Computed values

Formula  Space group  Functional  Result  lab value
L12 Ti$_{3}$Al  -  PET-OMAD-S (machine-learned potential)  lowest optical phonon at the zone centre (negative if imaginary) 208.0 cm⁻¹; mean linear thermal expansion coefficient at 300 K 9.717 10⁻⁶/K; mean Grüneisen parameter at 300 K 1.278; heat capacity at constant pressure at 300 K 92.80 J/(mol K); entropy at 298.15 K 113.08 J/(mol K)  Ti3Al (P63/mmc): linear thermal expansion coefficient 12 10⁻⁶/K (296 to 1273 K)
La$_{3}$Ni$_{4}$  Cmcm, orthorhombic  DFT-r2SCAN  energy above hull 5 meV/atom; cohesive energy 4.61 eV/atom; states at Fermi level 0.70 per eV per atom; unenhanced Sommerfeld coefficient 11.48 mJ/(mol K²); density 7.71 g/cm³  -